Calculated properties

## rhombohedral Y3Ag2Al7 [R-3m]
r2SCAN meta-GGA results
energy above hull: 0.0 meV/atom
cohesive energy: 4.10 eV/atom
states at Fermi level: 0.35 per eV per atom
unenhanced Sommerfeld coefficient: 9.8 mJ/(mol K²)
density: 4.80 g/cm³

## MnIr3Zn2 [Cmmm]
r2SCAN meta-GGA results
energy above hull: 25 meV/atom
cohesive energy: 4.88 eV/atom
states at Fermi level: 0.53 per eV per atom
unenhanced Sommerfeld coefficient: 7.50 mJ/(mol K²)
density: 15.6 g/cm³
formation energy with spin-orbit coupling: -0.276 eV/atom

## tetragonal CrPd4Cu [P4/mmm]
r2SCAN meta-GGA results
energy above hull: 12 meV/atom
cohesive energy: 4.10 eV/atom
states at Fermi level: 0.59 per eV per atom
unenhanced Sommerfeld coefficient: 8.28 mJ/(mol K²)
density: 10.58 g/cm³

## monoclinic Sc3PdGe3 [C2/m]
r2SCAN meta-GGA results
energy above hull: 11 meV/atom
cohesive energy: 4.89 eV/atom
states at Fermi level: 0.41 per eV per atom
unenhanced Sommerfeld coefficient: 6.72 mJ/(mol K²)
density: 5.91 g/cm³

## cubic SrY12Co6 [Im-3]
r2SCAN meta-GGA results
energy above hull: 85 meV/atom
cohesive energy: 4.18 eV/atom
states at Fermi level: 0.59 per eV per atom
unenhanced Sommerfeld coefficient: 26.2 mJ/(mol K²)
density: 5.06 g/cm³

## orthorhombic IrAgGa4 [Cmmm]
r2SCAN meta-GGA results
energy above hull: 97 meV/atom
cohesive energy: 3.74 eV/atom
states at Fermi level: 0.24 per eV per atom
unenhanced Sommerfeld coefficient: 3.36 mJ/(mol K²)
density: 9.16 g/cm³
formation energy with spin-orbit coupling: -0.174 eV/atom

## Hf7P4 [C2/m]
r2SCAN meta-GGA results
energy above hull: 9 meV/atom
cohesive energy: 6.44 eV/atom
states at Fermi level: 0.43 per eV per atom
unenhanced Sommerfeld coefficient: 11.2 mJ/(mol K²)
density: 11.63 g/cm³
formation energy with spin-orbit coupling: -1.164 eV/atom

## NbZnAl2 [P4/mmm]
r2SCAN meta-GGA results
energy above hull: 69 meV/atom
cohesive energy: 4.11 eV/atom
states at Fermi level: 0.37 per eV per atom
unenhanced Sommerfeld coefficient: 3.44 mJ/(mol K²)
density: 5.76 g/cm³